Simulation summary

* GaInN₂ (space group I4̄2d): DFT-HSE06 unit cell volume (16 atoms) 212.2 Å³, volume per atom 13.26 Å³
* BaH₃Pd (space group Pm3̄m): DFT-r2SCAN unit cell volume (5 atoms) 62.70 Å³, volume per atom 12.54 Å³
* CsAsS3 (space group Immm): PET-MAD-S 1.6 (machine-learned potential) unit cell volume (20 atoms) 643.0 Å³
* Nb2VW (space group Fm-3m): DFT-PBEsol unit cell volume (Z = 4) 255.2 Å³, volume per atom 15.95 Å³